First-principles data

- Ti2Nb2VN5 (P3m1): DFT-PBEsol formation energy -1.41 eV/atom
- NdZnSbO (P4/nmm): DFT (r2SCAN) formation energy -1.85 eV/atom
- CsAgSiF6 (P312): DFT (r2SCAN) formation energy -2.92 eV/atom
- Rh3GaC (Pm-3m): DFT (r2SCAN) formation energy -0.15 eV/atom
- MgCo2SbO6 (R3): r2SCAN+U formation energy -1.78 eV/atom
- clathrate-I Ba4Cu3Ge20: DFT (r2SCAN) formation energy -0.32 eV/atom
- HoPtAs (P6_3/mmc): DFT (r2SCAN) formation energy -1.38 eV/atom
- Co2NiPd (P21/m): vdW-DF-C09 (remark: doubtful: it includes the strain energy of another functional's geometry) formation energy 0.07 eV/atom